Simulation summary

At the r2SCAN level, Ni2 O8 Pt1 Rh1 (P2/m) shows a net magnetic moment of 0.70 μB per formula unit.

According to r2SCAN, Cu2 Gd1 Mg5 (Immm) has a net moment per formula unit of 0.00 μB.

According to r2SCAN, As8 F48 In7 Tl1 (R-3) has a total spin moment per formula unit of 0.00 μB.

At the r2SCAN level, C1 Ge1 V3 (Cmcm) shows a magnetic moment per formula unit of 0.00 μB.

According to BEEF-vdW, Fe8 La1 Ni1 Y2 (R3m) (remark: another spin order may be lower) has a net moment of 16.65 μB/formula unit.

According to r2SCAN+rVV10, As2 Sn2 Sr1 (R-3m) has a magnetic moment per formula unit of 0.00 μB.

According to r2SCAN+U, FeInO3 (Pnma) has a total spin moment per formula unit of 0.00 μB.

At the r2SCAN+U level, Na2V2(PO4)(SO4)F3 (F222) shows a net magnetic moment of 0.00 μB/formula unit.